KBaY(BO₃)₂ (space group R3m, rhombohedral) by r²SCAN => in-plane (ab) electron effective mass 0.64 m_0, electron effective mass along the c axis 0.48 m_0
Gd₂Ge₂O₇ (space group C2/m, monoclinic) by r²SCAN => m_e* (28° from [001]) 0.43 m_0, electron effective mass along the b axis 0.52 m_0, m_e* (28° from a*) 0.55 m_0
Ca₂ScTaO₆ (calcium scandium tantalum oxide) (space group P2₁/m, monoclinic) by r²SCAN => electron effective mass along the b axis 0.81 m_0, m_e* along [101̄] 1.2 m_0, electron effective mass m_e* at 2° to [101] 2.1 m_0
RbTlFe₂Cl₈ (rubidium thallium iron chloride) (space group C2/m, monoclinic) by r2SCAN+U+rVV10 => m_e* (15° from a*) 34 m_0